First-principles data

| Formula | Symmetry | Method | Result |
|---|---|---|---|
| PtRuZrHfSb2 | Pmm2 | r2SCAN meta-GGA | unit cell volume 126.5 Å³; number of formula units Z 1; volume per atom 21.09 Å³ |
| LiGa2 | P6/mmm | MS2 | conventional cell volume 49.56 Å³; number of formula units Z 1 |
| Hf2NbSe2Te4 | P3m1 | rev-vdW-DF2 | unit-cell volume 241.6 Å³; number of formula units Z 1; volume per atom 26.84 Å³ |
| molybdenum trisulfide (MoS3) | P6_3 | DFT (PBEsol) | cell volume (Z = 2) 160.1 Å³ |
| iron vanadate (FeVO4) | I4_1md | r2SCAN+U | unit cell volume 241.7 Å³; number of atoms in the cell 24 |
| Li2NaBO3 | P2_1/m | r2SCAN meta-GGA | cell volume V (Z = 2) 134.1 Å³ |
| niobium dinitride (NbN2) | P-6m2 | r2SCAN meta-GGA | volume of the unit cell (3 atoms) 31.74 Å³ |
| MnCuCl3 | R-3 | DFT (PBEsol) | conventional cell volume (hexagonal axes) 636.3 Å³; number of atoms in the cell 30 |
| CoRh2Ge | I4/mmm | PET-OMat-S (machine-learned potential) | unit-cell volume 107.1 Å³; number of formula units Z 2 |
| Sr2OTe | P4/nmm | r2SCAN meta-GGA | conventional cell volume (Z = 2) 218.0 Å³ |
| magnesium tin nitride (MgSnN2) | P3m1 | MACE-MPA-0 (machine-learned potential) | unit cell volume 58.01 Å³; number of formula units Z 1 |
| VMoHfS6 | P312 | rev-vdW-DF2 | unit cell volume (Z = 1) 166.7 Å³ |
| Sn3Si | P-4m2 | RPBE | unit cell volume (4 atoms) 131.7 Å³ |
| wurtzite InN | P63mc | rev-vdW-DF2 | volume of the unit cell (Z = 2) 64.67 Å³ |
| NbBaLiSe4 | I-4 | r2SCANh | cell volume 428.4 Å³; number of atoms in the cell 14 |
| Nb3BaO8 | P2_1/m | SevenNet-0 (machine-learned potential) | unit cell volume 381.7 Å³; number of atoms in the cell 24 |
| Ga2Ni3Ge | P2_12_12_1 | r2SCAN meta-GGA | unit cell volume (24 atoms) 295.4 Å³; volume per atom 12.31 Å³ |
| Zn2CuO3 | Imm2 | r2SCAN meta-GGA | volume of the conventional unit cell (12 atoms) 134.4 Å³; volume per atom 11.20 Å³ |
| ZrFe5 | P6/mmm | r2SCAN meta-GGA | volume of the conventional unit cell (6 atoms) 83.22 Å³; volume per atom 13.87 Å³ |
| Mo2W | P-1 | EAM (force field) | conventional cell volume 94.70 Å³; number of formula units Z 2 |
| Ga3NiLa | I-4m2 | SevenNet-l3i5 (machine-learned potential) | unit cell volume 189.5 Å³; number of atoms in the cell 10 |
| Sc2RbCsO4 | P-6m2 | r2SCAN+rVV10 | unit cell volume 121.6 Å³; number of formula units Z 1 |
| AlGaIn2O6 | Cm | DFT (PBEsol) | cell volume 233.1 Å³; number of atoms in the cell 20; volume per atom 11.65 Å³ |
| CoY2 | C2/m | r2SCAN meta-GGA | cell volume V (12 atoms) 300.0 Å³ |